Compound & Space group & Method & Result \\
\hline
hexagonal close-packed ruthenium & - & vdW-DF-cx & cell volume 27.05 Å³; number of atoms in the cell 2 \\
BaN$_2$Ti & P4/nmm, No. 129 & DFT (PBEsol) & cell volume (8 atoms) 124.4 Å³ \\
PbZn$_8$Ni$_{10}$Te$_2$ & I4/mmm, tetragonal & r2SCAN meta-GGA & cell volume 591.8 Å³; number of formula units Z 2; volume per atom 14.09 Å³ \\
La2ScAlO6 & P-6m2 & DFT (PBEsol) & cell volume (Z = 1) 173.6 Å³ \\
W$_3$VCN$_3$ & P3m1, trigonal & PET-MAD-S 1.6 (machine-learned potential) & cell volume (Z = 1) 79.14 Å³ \\
HgF2 & Fm-3m & vdW-DF-cx & cell volume 172.1 Å³; number of formula units Z 4 \\
LaLuGa2S6 & P4/mmm & DFT (PBEsol) & cell volume (10 atoms) 202.8 Å³ \\
Cu$_4$P$_2$BrCl & I$\bar{4}$, tetragonal & r2SCAN meta-GGA & cell volume (16 atoms) 307.7 Å³ \\
ZrZnCaS$_4$ & P4$_1$22, tetragonal & r2SCAN meta-GGA & cell volume (28 atoms) 626.4 Å³ \\
AuSbSeTe & P3m1 & DFT (PBE) & cell volume (4 atoms) 105.3 Å³ \\
PtCr$_3$ & Pm$\bar{3}$n, cubic & r2SCAN meta-GGA & cell volume (Z = 2) 111.6 Å³ \\
VNiSi & Pnma & AM05 & cell volume 141.9 Å³; number of formula units Z 4 \\
V$_2$CaO$_2$F$_8$ & C2/m, monoclinic & r2SCAN+rVV10 & cell volume 350.2 Å³; number of atoms in the cell 26 \\
wolframite-type magnesium molybdate & - & TPSS & cell volume (Z = 2) 133.0 Å³ \\
SrNa$_2$S$_2$ & P$\bar{3}$m1, trigonal & PET-OMat-S (machine-learned potential) & cell volume (5 atoms) 125.5 Å³; volume per atom 25.11 Å³ \\
C15b Laves phase Ni$_4$MgCa & - & revTPSS & cell volume (24 atoms) 329.5 Å³; volume per atom 13.73 Å³ \\
Au$_5$Ca$_6$Ge & Cmmm, orthorhombic & r2SCAN meta-GGA & cell volume (Z = 2) 565.0 Å³ \\
TiCu3S4 & P-43m & SOGGA & cell volume (Z = 1) 152.4 Å³ \\
SnCoBaTe$_4$ & I$\bar{4}$, tetragonal & DFT (PBE) & cell volume 506.0 Å³; number of atoms in the cell 14 \\
Ga$_3$PtLa & Fmm2, orthorhombic & HISS & cell volume 399.1 Å³; number of atoms in the cell 20 \\
B2 MgAg & Pm-3m & r2SCAN meta-GGA & cell volume 35.99 Å³; number of atoms in the cell 2 \\
Zn2TeSe & R3m & r2SCAN meta-GGA & cell volume (hexagonal axes, 12 atoms) 307.4 Å³ \\
NaHTe & P2$_1$/m, monoclinic & DFT (PBEsol) & cell volume 138.3 Å³; number of formula units Z 2 \\
Ni$_2$WNbB$_2$ & Pmn2$_1$, orthorhombic & DFT (PBE) & cell volume 128.9 Å³; number of formula units Z 2; volume per atom 10.74 Å³ \\
NbSi$_5$C$_4$Ge$_2$ & P3m1, trigonal & HSEsol & cell volume 160.0 Å³; number of atoms in the cell 12 \\
MoTi & Pm$\bar{3}$m, cubic & optB88-vdW & cell volume (2 atoms) 31.38 Å³ \\
barium metatantalate (BaTa$_2$O$_6$) & Pbam, orthorhombic & r2SCAN meta-GGA & cell volume 249.5 Å³; number of atoms in the cell 18 \\
hexagonal GaMn$_3$ & - & HSE06 hybrid DFT & cell volume (Z = 2) 132.7 Å³; volume per atom 16.59 Å³ \\
GaCuPdRu & Pmmm, orthorhombic & PET-OMAD-S (machine-learned potential) & cell volume 52.60 Å³; number of formula units Z 1; volume per atom 13.15 Å³ \\
SrTiNiAs2 & I-4m2 & r2SCAN meta-GGA & cell volume (Z = 2) 203.1 Å³ \\
LuBaO$_6$Br & P312, trigonal & WC & cell volume 141.3 Å³; number of formula units Z 1 \\
Zn$_5$CdSSe$_5$ & P3m1, trigonal & r2SCAN meta-GGA & cell volume (12 atoms) 278.3 Å³ \\